First-principles data

r2SCAN+U gives rhombohedral strontium nickel oxide (Sr₆Ni₅O₁₅) in #155 an isochoric heat capacity (50 K) of 88 J/(mol K), an isochoric heat capacity (100 K) of 224 J/(mol K), an isochoric heat capacity (200 K) of 408 J/(mol K), an isochoric heat capacity (298 K) of 507 J/(mol K), an isochoric heat capacity (600 K) of 606 J/(mol K) and an isochoric heat capacity (1000 K) of 632 J/(mol K).
PBEsol+DMFT gives TiBi in P63/mmc (started as P63/mmc) an electronic heat capacity coefficient γ of 5.084 mJ/(mol K²).
DFT (PBEsol) predicts that cubic intermetallic Hf₃In in #223 has a lowest optical phonon at the zone centre (negative if imaginary) of 76.94 cm⁻¹, a mean linear thermal expansion coefficient at 300 K of 9.275 10⁻⁶/K, a mean Grüneisen parameter at 300 K of 1.637, a heat capacity at constant pressure at 300 K of 100.88 J/(mol K) and an entropy at 298.15 K of 170.16 J/(mol K).
r2SCAN meta-GGA predicts that orthorhombic intermetallic Ti₂Rh₃Pt₃ in #47 has an energy above hull of 0.0 meV/atom, a cohesive energy of 6.20 eV/atom, a states at Fermi level of 0.58 per eV per atom, an unenhanced Sommerfeld coefficient of 10.96 mJ/(mol K²), a density of 14.24 g/cm³ and a formation energy with spin-orbit coupling of -0.856 eV/atom.
r2SCAN meta-GGA predicts that rhombohedral intermetallic La₃Ni₇Pd₂ in #166 has an energy above hull of 70 meV/atom, a cohesive energy of 4.73 eV/atom, a states at Fermi level of 0.73 per eV per atom, an unenhanced Sommerfeld coefficient of 20.5 mJ/(mol K²) and a density of 9.04 g/cm³.
PBEsol+DMFT gives orthorhombic intermetallic MgRuZn in #38 an electronic heat capacity coefficient γ of 8.217 mJ/(mol K²).
r2SCAN, harmonic, at constant volume gives monoclinic cobalt silicide (CoSi) in #14 a harmonic heat capacity at 298 K by r2SCAN of 41.8 J/(mol K). In the lab, CoSi (P213) shows a heat capacity of 43.6 J/(mol K) (298 K).
PBEsol+DMFT predicts that cubic V₃Si has an electronic heat capacity coefficient γ of 25.024 mJ/(mol K²). Measurements on it find a Sommerfeld coefficient of 55.2 mJ/(mol K²) (A15, normal state extrapolated to 0 K, specific heat).